Computed values

- AgMg3Se4 (space group Pm-3m): r²SCAN bulk modulus 70 GPa
- BaMnIrP2 (space group I-4m2): r²SCAN bulk modulus 73 GPa
- Cd2Zn3S4Te (space group R3m): PET-OMAD-S (machine-learned potential) bulk modulus 60 GPa
- ZnTi3O (space group Pm-3m): r²SCAN bulk modulus 151 GPa
- BiPtSb (space group P213): r2SCAN+rVV10 bulk modulus 108 GPa
- CrMnSr2O6 (space group P4/mmm): r2SCAN+U bulk modulus 188 GPa
- Na2CsSbSe4 (space group I-42m): r2SCAN+rVV10 bulk modulus 20 GPa
- Ge4Se2STe (space group Cmmm): PBEsol bulk modulus 64 GPa
- AgO2F (space group C2221): r²SCAN bulk modulus 24 GPa
- RhRuCoTa (space group Pmmm): r²SCAN bulk modulus 251 GPa
- Ir3HfB2 (space group P6/mmm): r²SCAN bulk modulus 298 GPa
- Ni3Sr (space group R-3m): r²SCAN bulk modulus 97 GPa
- Zr3Pt (space group Pm-3n): PBEsol bulk modulus 144 GPa
- Zn5CuZr6 (space group Immm): r²SCAN bulk modulus 115 GPa
- Y2Ge2O7 (space group P43212): r²SCAN bulk modulus 147 GPa
- RhAgF5 (space group C2/c): r²SCAN bulk modulus 34 GPa